Calculated properties

At the r²SCAN+U+rVV10 level, K2CaMnBr6 (R-3) shows a hull distance of 38 meV per atom and a theoretical density of 3.45 g/cc.
At the r²SCAN+U level, Zn2MnSiO6 (P21) shows a hull distance of 84 meV per atom and a theoretical density of 4.69 g/cc.
At the r²SCAN+rVV10 level, La4O4ICl3 (P4mm) shows a hull distance of 12 meV per atom, a cohesive energy of the solid of 6.26 eV per atom, a theoretical density of 5.62 g/cc and an energy of formation including the spin-orbit interaction of -3.450 eV per atom.
According to r2SCAN, Lu4Zr3O12 (P-1) has a hull distance of 0.0 meV per atom, a cohesive energy of the solid of 7.42 eV per atom and a theoretical density of 8.04 g/cc.